BaPd₂Sb₂ in P2₁/m, #11 | r2SCAN+rVV10 | conventional cell volume (10 atoms) 241.6 Å³
Y₂Os₂Rh₃B₄ in Fmmm, #69 | r2SCAN | conventional cell volume (44 atoms) 602.8 Å³ | volume per atom 13.70 Å³
SrCa₂Al₂As₄ in C2/m, #12 | PET-OMat-S (machine-learned potential) | conventional cell volume 485.5 Å³ | number of atoms in the cell 18
face-centered cubic zirconium | PBE | conventional cell volume 92.93 Å³ | number of atoms in the cell 4
L12 ZrRh₃ | r2SCAN | conventional cell volume 60.66 Å³ | number of atoms in the cell 4
TlF (thallium monofluoride) in F4̄3m, #216 | r2SCAN+rVV10 | conventional cell volume 212.6 Å³ | number of formula units Z 4
TeMoO6 in Pmm2 | PBE | conventional cell volume (Z = 1) 112.6 Å³
zinc-blende germanium carbide | SCAN | conventional cell volume (Z = 4) 95.83 Å³
Ba2YCu3O8 in P4/mmm | PET-OMat-S (machine-learned potential) | conventional cell volume (14 atoms) 179.0 Å³
TiRh8 in I4/mmm | r2SCAN | conventional cell volume (18 atoms) 249.5 Å³
Y₂RuGe₂ in P4/mbm, #127 | r2SCAN | conventional cell volume 199.0 Å³ | number of formula units Z 2
Ti₂NbTl in Cmcm, #63 | r2SCAN | conventional cell volume 292.2 Å³ | number of formula units Z 4